Crystal	Space group	Theory	Result
Bi$_{5}$ZnLa$_{8}$	I$\bar{4}$	r²SCAN+rVV10	distance to the convex hull 47 meV atom⁻¹; cohesive energy E$_{c}$ 4.41 eV/atom; density of states at the Fermi energy 0.98 per eV per atom; band-structure Sommerfeld coefficient γ$_{band}$ 32.3 mJ/(mol K²); ρ$_{calc}$ 7.91 g/cm^3; DFT+SOC formation energy -0.944 eV/atom
Zr6ZnGa	Pm-3	DFT (r2SCAN)	distance to the convex hull 46 meV atom⁻¹; cohesive energy E$_{c}$ 5.04 eV/atom; density of states at the Fermi energy 0.38 per eV per atom; band-structure Sommerfeld coefficient γ$_{band}$ 7.12 mJ/(mol K²); ρ$_{calc}$ 6.84 g/cm^3
YAg3Ni4O12	Im-3	r²SCAN+U	distance to the convex hull 0.0 meV atom⁻¹; density of states at the Fermi energy 0.15 per eV per atom; band-structure Sommerfeld coefficient γ$_{band}$ 7.0 mJ/(mol K²); ρ$_{calc}$ 6.96 g/cm^3
Ga$_{6}$IrRuBa$_{2}$	Fm$\bar{3}$m	DFT (r2SCAN)	distance to the convex hull 16 meV atom⁻¹; cohesive energy E$_{c}$ 4.00 eV/atom; density of states at the Fermi energy 0.34 per eV per atom; band-structure Sommerfeld coefficient γ$_{band}$ 8.0 mJ/(mol K²); ρ$_{calc}$ 7.23 g/cm^3; DFT+SOC formation energy -0.542 eV/atom
VTi$_{4}$Ge$_{3}$	I4/mcm	DFT (r2SCAN)	distance to the convex hull 20 meV atom⁻¹; cohesive energy E$_{c}$ 5.08 eV/atom; density of states at the Fermi energy 0.54 per eV per atom; band-structure Sommerfeld coefficient γ$_{band}$ 10.24 mJ/(mol K²); ρ$_{calc}$ 6.20 g/cm^3
Ga$_{2}$Cr$_{2}$V	C2/m	DFT (r2SCAN)	distance to the convex hull 9 meV atom⁻¹; cohesive energy E$_{c}$ 3.64 eV/atom; density of states at the Fermi energy 0.17 per eV per atom; band-structure Sommerfeld coefficient γ$_{band}$ 2.05 mJ/(mol K²); ρ$_{calc}$ 6.73 g/cm^3
HfTi2Si	Cmcm	DFT (r2SCAN)	distance to the convex hull 63 meV atom⁻¹; cohesive energy E$_{c}$ 5.64 eV/atom; density of states at the Fermi energy 0.85 per eV per atom; band-structure Sommerfeld coefficient γ$_{band}$ 8.04 mJ/(mol K²); ρ$_{calc}$ 7.22 g/cm^3; DFT+SOC formation energy -0.536 eV/atom
Zn$_{6}$RuNi$_{5}$	Cmmm	DFT (r2SCAN)	distance to the convex hull 23 meV atom⁻¹; cohesive energy E$_{c}$ 3.41 eV/atom; density of states at the Fermi energy 0.32 per eV per atom; band-structure Sommerfeld coefficient γ$_{band}$ 9.0 mJ/(mol K²); ρ$_{calc}$ 9.17 g/cm^3
Al$_{3}$ZnPt$_{4}$Ca$_{2}$	P$\bar{4}$m2	DFT (r2SCAN)	distance to the convex hull 7 meV atom⁻¹; cohesive energy E$_{c}$ 4.94 eV/atom; density of states at the Fermi energy 0.36 per eV per atom; band-structure Sommerfeld coefficient γ$_{band}$ 8.6 mJ/(mol K²); ρ$_{calc}$ 9.07 g/cm^3; DFT+SOC formation energy -1.007 eV/atom
AlNiLa$_{3}$	P4$_{2}$/mnm	DFT (r2SCAN)	distance to the convex hull 63 meV atom⁻¹; cohesive energy E$_{c}$ 4.27 eV/atom; density of states at the Fermi energy 0.82 per eV per atom; band-structure Sommerfeld coefficient γ$_{band}$ 9.60 mJ/(mol K²); ρ$_{calc}$ 6.13 g/cm^3
Nb$_{2}$HfB$_{4}$	Immm	DFT (r2SCAN)	distance to the convex hull 12 meV atom⁻¹; cohesive energy E$_{c}$ 7.22 eV/atom; density of states at the Fermi energy 0.14 per eV per atom; band-structure Sommerfeld coefficient γ$_{band}$ 2.31 mJ/(mol K²); ρ$_{calc}$ 8.99 g/cm^3; DFT+SOC formation energy -0.933 eV/atom
Rh$_{2}$BaGeAs	I4mm	DFT (r2SCAN)	distance to the convex hull 0.0 meV atom⁻¹; cohesive energy E$_{c}$ 4.83 eV/atom; density of states at the Fermi energy 0.44 per eV per atom; band-structure Sommerfeld coefficient γ$_{band}$ 5.15 mJ/(mol K²); ρ$_{calc}$ 7.53 g/cm^3
NpLi$_{3}$As$_{2}$	P$\bar{3}$m1	DFT (r2SCAN)	distance to the convex hull 0.0 meV atom⁻¹; cohesive energy E$_{c}$ 3.52 eV/atom; density of states at the Fermi energy 0.06 per eV per atom; band-structure Sommerfeld coefficient γ$_{band}$ 0.90 mJ/(mol K²); ρ$_{calc}$ 6.22 g/cm^3; DFT+SOC formation energy -1.005 eV/atom
SrLa2Au6	P6/mmm	DFT (r2SCAN)	distance to the convex hull 12 meV atom⁻¹; cohesive energy E$_{c}$ 4.20 eV/atom; density of states at the Fermi energy 0.60 per eV per atom; band-structure Sommerfeld coefficient γ$_{band}$ 12.78 mJ/(mol K²); ρ$_{calc}$ 11.63 g/cm^3; DFT+SOC formation energy -0.849 eV/atom
Al$_{2}$Pd$_{3}$Y$_{3}$	P6$_{3}$/mcm	DFT (r2SCAN)	distance to the convex hull 92 meV atom⁻¹; cohesive energy E$_{c}$ 4.81 eV/atom; density of states at the Fermi energy 0.58 per eV per atom; band-structure Sommerfeld coefficient γ$_{band}$ 10.88 mJ/(mol K²); ρ$_{calc}$ 6.54 g/cm^3
Ir$_{2}$BaAs$_{2}$	C2/c	DFT (r2SCAN)	distance to the convex hull 24 meV atom⁻¹; cohesive energy E$_{c}$ 5.13 eV/atom; density of states at the Fermi energy 0.30 per eV per atom; band-structure Sommerfeld coefficient γ$_{band}$ 3.60 mJ/(mol K²); ρ$_{calc}$ 10.01 g/cm^3; DFT+SOC formation energy -0.716 eV/atom
MgPt9Sn2	P4/mmm	DFT (r2SCAN)	distance to the convex hull 0.0 meV atom⁻¹; cohesive energy E$_{c}$ 5.42 eV/atom; density of states at the Fermi energy 0.59 per eV per atom; band-structure Sommerfeld coefficient γ$_{band}$ 16.6 mJ/(mol K²); ρ$_{calc}$ 17.56 g/cm^3; DFT+SOC formation energy -0.442 eV/atom
Zn$_{3}$AuIrRhZr$_{3}$	P$\bar{6}$	DFT (r2SCAN)	distance to the convex hull 12 meV atom⁻¹; cohesive energy E$_{c}$ 4.85 eV/atom; density of states at the Fermi energy 0.55 per eV per atom; band-structure Sommerfeld coefficient γ$_{band}$ 11.70 mJ/(mol K²); ρ$_{calc}$ 10.29 g/cm^3; DFT+SOC formation energy -0.691 eV/atom
Bi$_{3}$In$_{2}$Ba$_{2}$	C2/m	r²SCAN+rVV10	distance to the convex hull 20 meV atom⁻¹; cohesive energy E$_{c}$ 3.18 eV/atom; density of states at the Fermi energy 0.19 per eV per atom; band-structure Sommerfeld coefficient γ$_{band}$ 3.08 mJ/(mol K²); ρ$_{calc}$ 7.18 g/cm^3; DFT+SOC formation energy -0.693 eV/atom
In$_{2}$HfSc$_{9}$	P4/mmm	DFT (r2SCAN)	distance to the convex hull 52 meV atom⁻¹; cohesive energy E$_{c}$ 4.15 eV/atom; density of states at the Fermi energy 0.74 per eV per atom; band-structure Sommerfeld coefficient γ$_{band}$ 20.9 mJ/(mol K²); ρ$_{calc}$ 4.79 g/cm^3; DFT+SOC formation energy -0.205 eV/atom
ZnAu$_{2}$Sb	R$\bar{3}$m	DFT (r2SCAN)	distance to the convex hull 117 meV atom⁻¹; cohesive energy E$_{c}$ 2.75 eV/atom; density of states at the Fermi energy 0.40 per eV per atom; band-structure Sommerfeld coefficient γ$_{band}$ 3.80 mJ/(mol K²); ρ$_{calc}$ 11.97 g/cm^3; DFT+SOC formation energy -0.030 eV/atom
Sc2Mg2Ni3	R-3m	DFT (r2SCAN)	distance to the convex hull 63 meV atom⁻¹; cohesive energy E$_{c}$ 3.92 eV/atom; density of states at the Fermi energy 0.57 per eV per atom; band-structure Sommerfeld coefficient γ$_{band}$ 9.31 mJ/(mol K²); ρ$_{calc}$ 4.53 g/cm^3
Rh$_{3}$NbMg$_{2}$	P$\bar{3}$m1	DFT (r2SCAN)	distance to the convex hull 0.0 meV atom⁻¹; cohesive energy E$_{c}$ 4.97 eV/atom; density of states at the Fermi energy 0.19 per eV per atom; band-structure Sommerfeld coefficient γ$_{band}$ 2.76 mJ/(mol K²); ρ$_{calc}$ 8.27 g/cm^3
Sc2TiAuO	P4/mmm	DFT (r2SCAN)	distance to the convex hull 63 meV atom⁻¹; cohesive energy E$_{c}$ 5.43 eV/atom; density of states at the Fermi energy 0.33 per eV per atom; band-structure Sommerfeld coefficient γ$_{band}$ 3.85 mJ/(mol K²); ρ$_{calc}$ 7.45 g/cm^3; DFT+SOC formation energy -1.654 eV/atom
Au$_{3}$AgCa$_{3}$	Imm2	DFT (r2SCAN)	distance to the convex hull 41 meV atom⁻¹; cohesive energy E$_{c}$ 3.46 eV/atom; density of states at the Fermi energy 0.43 per eV per atom; band-structure Sommerfeld coefficient γ$_{band}$ 7.07 mJ/(mol K²); ρ$_{calc}$ 7.89 g/cm^3; DFT+SOC formation energy -0.694 eV/atom
Rh$_{5}$Sr$_{2}$As$_{4}$	Fmmm	DFT (r2SCAN)	distance to the convex hull 71 meV atom⁻¹; cohesive energy E$_{c}$ 4.60 eV/atom; density of states at the Fermi energy 0.48 per eV per atom; band-structure Sommerfeld coefficient γ$_{band}$ 12.3 mJ/(mol K²); ρ$_{calc}$ 7.81 g/cm^3
Zn$_{4}$Pd$_{3}$Sc$_{2}$	C2/m	DFT (r2SCAN)	distance to the convex hull 30 meV atom⁻¹; cohesive energy E$_{c}$ 3.53 eV/atom; density of states at the Fermi energy 0.29 per eV per atom; band-structure Sommerfeld coefficient γ$_{band}$ 6.21 mJ/(mol K²); ρ$_{calc}$ 7.96 g/cm^3
RuFe$_{4}$Ta$_{5}$	P4/mmm	DFT (r2SCAN)	distance to the convex hull 41 meV atom⁻¹; cohesive energy E$_{c}$ 6.61 eV/atom; density of states at the Fermi energy 0.57 per eV per atom; band-structure Sommerfeld coefficient γ$_{band}$ 13.5 mJ/(mol K²); ρ$_{calc}$ 13.91 g/cm^3; DFT+SOC formation energy -0.146 eV/atom
ordered BaAl$_{2}$Ge$_{1.5}$Si$_{0.5}$	P$\bar{4}$m2	DFT (r2SCAN)	distance to the convex hull 129 meV atom⁻¹; cohesive energy E$_{c}$ 3.81 eV/atom; density of states at the Fermi energy 0.35 per eV per atom; band-structure Sommerfeld coefficient γ$_{band}$ 4.15 mJ/(mol K²); ρ$_{calc}$ 4.57 g/cm^3
TaFeSe$_{4}$	P2/m	r²SCAN+rVV10	distance to the convex hull 58 meV atom⁻¹; cohesive energy E$_{c}$ 4.60 eV/atom; density of states at the Fermi energy 0.23 per eV per atom; band-structure Sommerfeld coefficient γ$_{band}$ 3.24 mJ/(mol K²); ρ$_{calc}$ 6.86 g/cm^3; DFT+SOC formation energy -0.590 eV/atom
BiSb$_{3}$Te$_{3}$	R$\bar{3}$m	r²SCAN+rVV10	distance to the convex hull 6 meV atom⁻¹; cohesive energy E$_{c}$ 2.77 eV/atom; density of states at the Fermi energy 0.03 per eV per atom; band-structure Sommerfeld coefficient γ$_{band}$ 0.42 mJ/(mol K²); ρ$_{calc}$ 6.90 g/cm^3; DFT+SOC formation energy -0.109 eV/atom
RuY$_{8}$	P$\bar{6}$2m	DFT (r2SCAN)	distance to the convex hull 72 meV atom⁻¹; cohesive energy E$_{c}$ 4.42 eV/atom; density of states at the Fermi energy 0.86 per eV per atom; band-structure Sommerfeld coefficient γ$_{band}$ 18.18 mJ/(mol K²); ρ$_{calc}$ 4.97 g/cm^3